Simulation summary

zirconium niobium gallium carbide (ZrNbGaC) [P-6m2, No. 187] | DFT (r2SCAN) | density of states within about 0.2 eV of the Fermi energy: 0.323 states/eV per atom | polycrystalline shear modulus in the Voigt-Reuss-Hill approximation: 100.2 GPa | E_VRH: 249.7 GPa | single-crystal elastic constant C11: 290.0 GPa | single-crystal elastic constant C12: 97.58 GPa | single-crystal elastic constant C13: 108.7 GPa
Zr2WS2Se4 [P3m1, No. 156] | GFN1-xTB (tight binding) (remark: doubtful: it relaxed to a cell whose proportions differ from the given one's by over 8%) | density of states within about 0.2 eV of the Fermi energy: 0.405 states/eV per atom
Ca2Pt2Cd intermetallic [Immm, No. 71] | r2SCAN+SOC | density of states within about 0.2 eV of the Fermi energy: 0.394 states/eV per atom
barium vanadium manganese phosphide (BaVMnP2) [I-4m2, No. 119] | MGGAC (remark: doubtful) | density of states within about 0.2 eV of the Fermi energy: 0.292 states/eV per atom | spin polarization around the Fermi energy: -60.94 % | maximum site-projected spin moment: 3.492 μB
PS2 [P-3m1], on the lattice of AsS2 | SCAN+rVV10 | density of states within about 0.2 eV of the Fermi energy: 0.459 states/eV per atom | Fermi velocity averaged over the Fermi surface: 5.442 10⁵ m/s
VAs2 [I4/mmm] | DFT (PBEsol) | density of states within about 0.2 eV of the Fermi energy: 0.629 states/eV per atom | Fermi velocity averaged over the Fermi surface: 5.257 10⁵ m/s | polycrystalline shear modulus in the Voigt-Reuss-Hill approximation: 72.26 GPa | E_VRH: 184.3 GPa | single-crystal elastic constant C11: 257.1 GPa | single-crystal elastic constant C12: 76.15 GPa
thorium palladium germanide (ThPd2Ge2), (100) slab, approximately 8 Å thick, with Sn on the outermost Ge sites | DFT (PBEsol) | density of states within about 0.2 eV of the Fermi energy: 0.635 states/eV per atom
RuAl3 [Pm-3n] | DFT (r2SCAN) | density of states within about 0.2 eV of the Fermi energy: 0.348 states/eV per atom | polycrystalline shear modulus in the Voigt-Reuss-Hill approximation: 93.70 GPa | E_VRH: 234.6 GPa | single-crystal elastic constant C11: 336.2 GPa | single-crystal elastic constant C12: 68.41 GPa | single-crystal elastic constant C44: 73.54 GPa
Sc3Si [Pm-3m], on the lattice of Sc3Ga | DFT (r2SCAN) | density of states within about 0.2 eV of the Fermi energy: 1.837 states/eV per atom | Fermi velocity averaged over the Fermi surface: 2.163 10⁵ m/s | polarization-averaged intraband plasma energy: 4.002 eV | ρ_0λ averaged over transport directions: 8.969 10⁻¹⁶ Ω m²
IrRhZnAl [F-43m], -1.6% biaxial strain in the (110) plane | hybrid DFT (HSE06) | density of states within about 0.2 eV of the Fermi energy: 0.186 states/eV per atom | Fermi velocity averaged over the Fermi surface: 12.13 10⁵ m/s | energy relative to the unstrained structure: 9.800 meV/atom | direction-averaged in-plane stress σ_ip (positive for tension): -7.665 GPa
NbPt2Cu intermetallic [P4/mmm, No. 123] | SOGGA | density of states within about 0.2 eV of the Fermi energy: 1.182 states/eV per atom | Fermi velocity averaged over the Fermi surface: 2.808 10⁵ m/s
Ga2AlNAs2 [Cm, No. 8] | vdW-DF | density of states within about 0.2 eV of the Fermi energy: 0.024 states/eV per atom